Computed values

We ran r2SCAN + SOC on holes in Ga(SO4)F (C2/c) and found that its peak thermoelectric power factor per relaxation time at 300 K is 8.0 ×10¹⁰ W/(m K² s), its peak thermoelectric power factor per relaxation time at 600 K is 17 ×10¹⁰ W/(m K² s) and its peak thermoelectric power factor per relaxation time at 900 K is 21 ×10¹⁰ W/(m K² s). When As1 Be2 P1 Sr1 (#107) is calculated with r²SCAN, the wavenumber of the lowest-lying optical phonon at the Brillouin zone centre (negative if imaginary) is 94.85 cm-1. We ran r²SCAN on the (111) surface of Zr3Ga5 (Cmcm) and found that its energy of fluorine adsorption with the regularized-restored SCAN (r²SCAN) functional is -1.936 eV. We ran r²SCAN on Ag6 Ba4 F19 (#197) and found that its Ag 4d PDOS per atom integrated over occupied states is 9.4, its occupied Ag 4d band center relative to the Fermi level is -2.86 eV, its Ba 5p PDOS per atom integrated over occupied states is 6.0, its occupied Ba 5p band center relative to the Fermi level is -10.61 eV, its F 2p PDOS per atom integrated over occupied states is 5.7 and its occupied F 2p band center relative to the Fermi level is -3.62 eV. When a-B0.7Ga0.3O1.29N0.14 deposited on GaAs is calculated with dielectric-dependent PBE0 (remark: a learned potential made the glass; this method failed its lab check), the calculated energy gap of the insulator is 7.156 eV. We ran HSE on RbZnAlF6 (Pnma) and found that its calculated E_gap is 7.65 eV. When Lu2 O7 Si2 (#14) is calculated with r²SCAN, the O rms displacement from equilibrium along a, ⟨u_a²⟩^(1/2), at 298 K is 0.086 Å, the b-axis RMS displacement of O at 298 K is 0.085 Å and the rms thermal displacement of O atoms parallel to c at 298 K is 0.087 Å. We ran r²SCAN on B2 K2 O6 Zr1 (#166) (absolute temperature 300 K) and found that its frequency below which phonons contribute 50% of κ_L is 76 cm-1 and its frequency below which phonons contribute 90% of κ_L is 216 cm-1. When ordered Ta2Se0.25S0.75 (#107) (pressure: 6 GPa) is calculated with r2SCAN+D3(BJ), the calculated E_gap is 0.00 eV. When Al3 La2 Pt4 Si1 (#115) is calculated with r²SCAN, the mean Bader basin volume V_Bader of La is 20.8 Å3, the mean Bader basin volume V_Bader of Pt is 28.6 Å3, the mean Bader basin volume V_Bader of Al is 7.1 Å3 and the mean Bader basin volume V_Bader of Si is 14.1 Å3. We ran r²SCAN on Co4 Mn1 Se8 (#216) (absolute temperature 300 K) and found that its median mean free path of heat-carrying phonons is 86 nm, its median group speed of heat-conducting phonon modes is 2.1 km s⁻¹ and its median relaxation time of heat-carrying phonons is 41 ps. When As2 Cs2 Pd1 (#63) is calculated with HSE, the ε_∞ is 6.75, the refraction index is 2.60, the refractive index anisotropy (Δn) is 0.638, the reflectance R (hν < E_g) is 0.197 and the electronic polarisability is 26.0 Å³ per formula unit.